1. chalcopyrite SnMgP2, +1.2% axial strain in the [110] direction: GGA-PBEsol (remark: doubtful) static dielectric constant 12.1
2. Sr2Pd3AuSi4 (P-4m2): r²SCAN mean Bader charge (Sr) 1.39 e, mean Bader charge (Pd) -0.71 e, mean Bader charge (Au) -0.96 e, mean Bader charge (Si) 0.08 e
3. Ni3PtSi4 (Pmm2): r²SCAN mean Bader basin volume (Ni) 11.7 Å³, mean Bader basin volume (Pt) 19.0 Å³, mean Bader basin volume (Si) 10.9 Å³
4. HfSn2O4 (P42/mbc, #135), with the lattice vectors of Sn2TiO4: CHGNet 0.3.0 (machine-learned potential) lowest optical phonon at the zone centre (negative if imaginary) 33.25 cm⁻¹
5. zinc titanium nitride (P3m1, #156): GGA-PBEsol theoretical smallest direct gap 1.380 eV
6. HoNaS2 (R-3m, #166), carriers: electrons: PBEsol, with HSE06's band energies electron mobility from full matrix elements, along the best axis 61 cm²/(V s), electron mobility in the basal plane, where the crystal is tetragonal, trigonal or hexagonal 61 cm²/(V s), electron mobility along c 45 cm²/(V s), weighted electron mobility, the mobility times the density-of-states mass to the power 3/2 81 cm²/(V s), momentum relaxation time of electrons 16 fs, size of the Seebeck coefficient with 10¹⁸ electrons per cm³, by that model 490 μV/K
7. MoAl2Sr3O9 (P-3m1, #164): r²SCAN shear modulus 108 GPa, Young's modulus 269 GPa, Poisson ratio 0.24, density 5.44 g/cm³, hydrostatic bulk modulus 175 GPa, universal anisotropy index 0.51
8. Ba2Ag5Zn4 (C2/m): r²SCAN plasma frequency 3.22 eV, rms Fermi velocity 4.79 ×10⁵ m/s, resistivity times mean free path 24.2 ×10⁻¹⁶ Ω m², lowest plasma frequency 2.63 eV, highest plasma frequency 3.88 eV, resistivity times mean free path along best axis 17.3 ×10⁻¹⁶ Ω m²
9. Pd3NiSi4 (P21/m, #11): r²SCAN states at the Fermi level per eV per atom of its element (Ni 3d) 0.35, states at the Fermi level per eV per atom of its element (Pd 4d) 0.15, states at the Fermi level per eV per atom of its element (Si 3p) 0.23
10. Zn2CdGe3As6 (C2): vdW-DF-cx density of states within about 0.4 eV of the Fermi level 0.139 states/eV per atom
11. Ni4HoP2 (P42/mnm, #136): r²SCAN mean on site force constant (Ho) 167 N/m, mean on site force constant (Ni) 133 N/m, mean on site force constant (P) 192 N/m
12. Np2AgTl2Se6 (P-1, #2): r2SCAN+rVV10 sizes of spin moments (with spin-orbit coupling, Np) 2.84 μB, net spin moment (with spin-orbit coupling) 0.00 μB per formula unit
13. CuInTeS (R3m): r2SCAN+SOC (remark: The undoped crystal's own electrons and holes change the coefficient by 10 μV/K or more up to 10²¹ per cm³ at 300 K, up to 10²¹ at 600 K and up to 10²¹ at 900 K, and the second set's often at heavier doping and lower temperature too. Those values, of which some even have their sign reversed, hang on the overlap, and on giving electrons and holes the same relaxation time. r2SCAN can close a real gap. HSE06 gives these bands no gap) undoped Seebeck coefficient (a, 300 K) -6 μV/K, undoped Seebeck coefficient (a, 600 K) -17 μV/K, undoped Seebeck coefficient (a, 900 K) -18 μV/K, undoped Seebeck coefficient (c, 300 K) -40 μV/K, undoped Seebeck coefficient (c, 600 K) -80 μV/K, undoped Seebeck coefficient (c, 900 K) -105 μV/K
14. SnMn2CdO6 (R3, #146): r2SCAN+U net spin moment (with spin-orbit coupling) 8.00 μB per formula unit
15. In3BN3P (P3m1), -2% biaxial strain in the (11-20) plane: MACE-MPA-0 (machine-learned potential) lowest optical phonon at the zone centre (negative if imaginary) 44.08 cm⁻¹
16. Tl2PbCuN6O12 (Fmmm, #69): r2SCAN+U field gradient Vzz (Tl) -2.35 ×10²¹ V/m², field gradient's asymmetry (Tl) 0.61, field gradient Vzz (Pb) -9.18 ×10²¹ V/m², field gradient's asymmetry (Pb) 0.13, field gradient Vzz (Cu) -15.3 ×10²¹ V/m², field gradient's asymmetry (Cu) 0.15
17. Al2InP3 (Cc, #9), P_{In} defect: r2SCAN with HSE06 band edges (remark: further charges may be stable) emission width at 300 K (electron capture at charge +2) 0.35 eV
18. RhMn3N antiperovskite, v_{N}^{×} defect, N-rich: r²SCAN formation energy 1.50 eV
19. zinc metatitanate (Pnma, #62): HSE theoretical band gap 3.88 eV; vs experiment: ZnTiO3 (R-3): band gap = 3.1 eV
20. Tl2Ta2HP7O24 (P21/m, #11): r²SCAN bulk over shear modulus 1.69, longitudinal sound speed 3.67 km/s, transverse sound speed 2.11 km/s, mean sound speed 2.35 km/s, Debye temperature 288 K, minimum lattice thermal conductivity 0.75 W/(m K)
21. double half-Heusler InNi2Ti2Sb: PET-OMat-S (machine-learned potential) bulk modulus 119 GPa
22. AgNaK2Se2 (Ibam, #72): HSE theoretical least direct gap 2.18 eV, theoretical band gap with spin-orbit coupling 2.13 eV
23. BiAuSrBa (F-43m, #216): r2SCAN+rVV10 vibrational free energy (50 K) 9 meV/atom, vibrational free energy (100 K) -3 meV/atom, vibrational free energy (200 K) -43 meV/atom, vibrational free energy (298 K) -95 meV/atom, vibrational free energy (600 K) -300 meV/atom, vibrational free energy (1000 K) -633 meV/atom
24. PaAuRbTe3 (Cmcm, #63): r2SCAN+rVV10 energy above hull 0.0 meV/atom, cohesive energy 4.14 eV/atom, density 7.35 g/cm³, formation energy with spin-orbit coupling -0.961 eV/atom
25. VNb2CN2 (Cm, #8): GGA-PBEsol lowest optical phonon at the zone centre (negative if imaginary) 216.2 cm⁻¹, electron-phonon coupling constant λ 0.311, electrons' mean free path at 300 K 5.360 nm
26. WMnMgO6 (P42nm, #102): r2SCAN+U shifted to the HSE06 gap refractive index at long wavelengths 2.42, electronic permittivity 5.85, refractive index at 589 nm 2.57, birefringence at long wavelengths 0.093, birefringence at 589 nm 0.094, onset of direct absorption at 1 per μm 3.05 eV
27. Co3Fe(1 1 1) surface (Fm-3m, #225), half a layer of Fe termination above Co: r²SCAN tensile surface stress averaged over directions 2.2 N/m
28. AlInAg2Se4 (I-4, #82), Sn_{In} defect: r2SCAN+rVV10 with HSE06 band edges emission width at 300 K (hole capture at charge 0) 0.31 eV
29. HfCrCuS4 (P2/m, #10): r²SCAN mean Bader basin volume (Cu) 13.0 Å³, mean Bader basin volume (Cr) 9.7 Å³, mean Bader basin volume (Hf) 11.9 Å³, mean Bader basin volume (S) 24.2 Å³
30. PtBaSi(1 0 0) surface (P213, #198), Pt termination above Ba: r²SCAN outer atoms move out from slab middle (Pt) -0.31 Å
31. Sn4CuTi (P4/mcc, #124): r²SCAN mean Bader charge (Ti) 0.93 e, mean Bader charge (Cu) -0.18 e, mean Bader charge (Sn) -0.19 e
32. Ga2CoRh4Mg (P4/mmm, #123), [001], [110] shear strain component = +1.2%: HISS density of states within about 0.2 eV of the Fermi level 0.242 states/eV per atom, spin polarisation near the Fermi level -0.85 %, largest spin moment on one atom 2.530 μB